DFT results

Crystal; Space group; Case; Functional; Remark; Result
Sc5GeS5; C2/m; -; r²SCAN; -; "mass density 3.48 g/cm^3; decomposition energy (negative if stable) 5 meV/atom; cohesive energy 5.49 eV atom⁻¹; density of states at the Fermi energy 0.21 per eV per atom"
BaMg2PtGa intermetallic; P4/mmm, No. 123; -; r²SCAN; -; "Ba 5d partial density of states at the Fermi level per eV per Ba atom 0.64; Pt 5d partial density of states at the Fermi level per eV per Pt atom 0.15; Ga 4s partial density of states at the Fermi level per eV per Ga atom 0.015; Ga 4p partial density of states at the Fermi level per eV per Ga atom 0.28"
Ag2 Mg2 O6 Te1; C2/m, No. 12; conduction-band electrons; r2SCAN + spin-orbit coupling; -; "thermopower S with 1e+18 carriers/cm³ at 900 K -559 uV/K; thermopower S with 1e+19 carriers/cm³ at 900 K -362 uV/K; thermopower S with 1e+20 carriers/cm³ at 900 K -176 uV/K"
β-zirconium nitride chloride; -; -; r2SCAN+rVV10; -; "Vzz at the Zr nucleus 4.89 ×10²¹ V/m²; ηQ(Zr) 0.00; Zr NQCC (absolute value) 20.8 MHz; highest nuclear quadrupole resonance frequency of zirconium 6.25 MHz; Vzz at the N nucleus -0.60 ×10²¹ V/m²; ηQ(N) 0.00"
ordered In0.25Ga0.75Te0.75Se0.25; P3m1, No. 156; (0001) biaxial strain, ε = +0.75%; PET-OMat-S+D3(BJ) (machine-learned potential); without LO-TO splitting; ω_max(Γ) 276 cm^-1
AlB2-type MgB2; P6/mmm; dilute Fe solute; r²SCAN; "it replaces Mg; with a chemical potential of -0.22 eV for the replaced atom"; ΔH_sol (elemental solute reference) 0.39 eV
ordered Si1.75Ge1.25P4; P1, No. 1; -; PET-MAD-S 1.6 (machine-learned potential); -; "Voigt–Reuss–Hill shear modulus 34.09 GPa; VRH Young's modulus 85.88 GPa; maximum zone-centre vibrational frequency of the computational cell 517.6 cm^-1; formation energy referenced to the P31c phases of Si3P4 and Ge3P4 0.883 meV/atom; Hill-averaged Poisson ratio 0.260; longitudinal wave velocity of the polycrystalline aggregate 5.976 km s⁻¹"
Y2MnPdO6 (yttrium manganese palladium oxide); P21/c, No. 14; absolute temperature 300 K; r2SCAN+U; -; "lattice thermal conductivity along the a axis 4.6 W m⁻¹ K⁻¹; κph ∥ b 5.2 W m⁻¹ K⁻¹; c-axis phonon thermal conductivity kph 4.0 W m⁻¹ K⁻¹"
Y4RuCu intermetallic; C2/c, No. 15; -; r²SCAN; -; DOS at the Fermi level 0.84 per eV per atom
C13H11ClO3; P21, No. 4; -; r2SCAN+rVV10; -; "formation energy relative to the convex hull 268 meV/atom; cohesive energy 5.03 eV atom⁻¹; mass density 1.55 g/cm^3"
Ti3N (titanium nitride); R-3c, No. 167; -; r²SCAN; -; "superconducting gap Δ 0.55 meV; superconducting gap spread 35 %; λL 89 nm; coherence length ξ 56 nm; electronic specific heat coefficient γ including electron-phonon enhancement 11 mJ/(K² mol of formula units); spin-summed density of states at the Fermi energy 0.76 per eV per atom"
KBaPuO4; I4mm; -; r2SCAN+U; -; average volume per atom 18 Å3/atom
Ca2PtGa2 intermetallic; C2/m, No. 12; -; r²SCAN; -; K0 56 GPa
HfCuSi2 (hafnium copper silicide); P4/nmm, No. 129; -; PBEsol + spin-orbit coupling; -; "ħΩ_p 4.4 eV; rms Fermi velocity √⟨v_F²⟩ 0.55 ×10⁶ m/s; spin-summed density of states at the Fermi energy 0.36 per eV per atom; dimensionless electron–phonon coupling (EPC) strength λ 0.35; transport e-ph coupling strength (λtr) 0.36; λtr-weighted median phonon energy 22 meV"
Ti3PdC (titanium palladium carbide); C2/m, No. 12; -; r²SCAN; -; "worst-axis ρ0λ 26.3 ×10⁻¹⁶ Ω m²; current spin polarisation P 1 %"
PdPt4; Immm; (110) surface; RPBE; -; "RPBE adsorption energy of H -0.43 eV; RPBE adsorption energy of S -1.564 eV; RPBE adsorption energy difference E_ads(H) − E_ads(S) 1.13 eV"
Ba1 Mg1 O6 W1 Y1; Cm, No. 8; -; LDA; doubtful: it includes the strain energy of another functional's geometry; formation enthalpy -3.0 eV atom⁻¹
NbMoO4 (niobium molybdenum oxide); P212121, No. 19; gap: own, wavelength: 589, thickness: 30; r2SCAN+U with independent particles and r2SCAN+U's gap; -; "linear absorption coefficient at a wavelength of 589 nm 9.47 per μm; theoretical maximum solar cell efficiency for a film 30 nm thick 12.2 %; electronic contribution to the relative permittivity at the independent-particle level 6.65"
Zr4Co2NiZn; R-3m; -; SevenNet-l3i5 (machine-learned potential); -; "C44 24.17 GPa; Hill-averaged Poisson ratio 0.427; longitudinal wave velocity of the polycrystalline aggregate 4.689 km s⁻¹; polycrystalline shear wave velocity 1.669 km s⁻¹; Debye temperature derived from elastic moduli 220.3 K"
La2O2S(01-11)/BiScO3(010) interface; -; -; r2SCAN+rVV10; -; "separation work 1.17 J m⁻²; minimum atom–atom distance between film and substrate 2.09 Å"
Cs2LiNp3S8 (cesium lithium neptunium sulfide); P1, No. 1; -; r2SCAN+rVV10; -; "VB effective density of states at 300 K 1.8e+20 per cm³; energy offset ΔE to the next same-spin valence band 0.02 eV; energy separation between the spin-up and spin-down valence-band maxima 0.73 eV"
SrCa2Cd3O6; C2/m; -; EV93; doubtful; hole conductivity effective mass (directional harmonic mean) 1.048 mₑ
Sb3 Si1 Zr2; P-4m2, No. 115; -; r²SCAN; -; "mass density 7.181 g/cm^3; average nearest-neighbor distance ⟨dNN⟩ 2.905 Å; lattice constant a 3.912 Å; length of lattice vector c 8.701 Å; ⟨d⟩ from the Zr site to its 9 NNs 2.991 Å"
Ga4As3Bi; P-43m; -; SCAN0; -; calculated smallest direct gap 1.003 eV